According to DFT (r2SCAN), Ni3Mg2P in R-3m has an ωp of 5.00 eV, a Fermi velocity vF (rms) of 4.87 ×10⁵ m/s, a ρλ of 10.5 ×10⁻¹⁶ Ω m², a lowest plasma frequency ωp of 3.67 eV, a largest principal plasma frequency of 6.93 eV and a ρλ product along the best axis of 6.03 ×10⁻¹⁶ Ω m².
At the DFT (r2SCAN) level, filled skutterudite Fe4CeSb12 shows an ωp of 0.93 eV, a Fermi velocity vF (rms) of 1.90 ×10⁵ m/s, a ρλ of 116 ×10⁻¹⁶ Ω m² and a transport spin polarisation of 100 %.
According to DFT (r2SCAN), Ga9Pt4Sc11 in Cmmm has an ωp of 3.09 eV, a Fermi velocity vF (rms) of 4.00 ×10⁵ m/s, a ρλ of 23.5 ×10⁻¹⁶ Ω m², a lowest plasma frequency ωp of 1.89 eV, a largest principal plasma frequency of 4.53 eV and a ρλ product along the best axis of 12.3 ×10⁻¹⁶ Ω m².
According to r2SCAN+rVV10, La4CSe3 in P2/c has an ωp of 2.93 eV, a Fermi velocity vF (rms) of 4.57 ×10⁵ m/s, a ρλ of 28.1 ×10⁻¹⁶ Ω m², a lowest plasma frequency ωp of 2.29 eV, a largest principal plasma frequency of 3.37 eV and a ρλ product along the best axis of 23.2 ×10⁻¹⁶ Ω m².
At the DFT (r2SCAN) level, Nb2NiSi2 in C2/m shows an ωp of 2.10 eV, a Fermi velocity vF (rms) of 3.94 ×10⁵ m/s, a ρλ of 45.2 ×10⁻¹⁶ Ω m², a lowest plasma frequency ωp of 2.01 eV, a largest principal plasma frequency of 2.21 eV and a ρλ product along the best axis of 42.9 ×10⁻¹⁶ Ω m².
At the DFT (r2SCAN) level, SnGa14Mg in Amm2 shows an ωp of 5.50 eV, a Fermi velocity vF (rms) of 8.06 ×10⁵ m/s, a ρλ of 14.0 ×10⁻¹⁶ Ω m², a lowest plasma frequency ωp of 4.87 eV, a largest principal plasma frequency of 6.13 eV and a ρλ product along the best axis of 11.8 ×10⁻¹⁶ Ω m².
At the DFT (r2SCAN) level, La6Ru2Ga in C2/m shows an ωp of 3.07 eV, a Fermi velocity vF (rms) of 3.26 ×10⁵ m/s, a ρλ of 17.9 ×10⁻¹⁶ Ω m², a lowest plasma frequency ωp of 2.85 eV, a largest principal plasma frequency of 3.27 eV and a ρλ product along the best axis of 16.0 ×10⁻¹⁶ Ω m².
At the DFT (r2SCAN) level, Al2PtNiTi2 in P-6m2 shows an ωp of 2.66 eV, a Fermi velocity vF (rms) of 2.74 ×10⁵ m/s, a ρλ of 21.1 ×10⁻¹⁶ Ω m², a lowest plasma frequency ωp of 2.56 eV, a largest principal plasma frequency of 2.84 eV and a ρλ product along the best axis of 18.5 ×10⁻¹⁶ Ω m².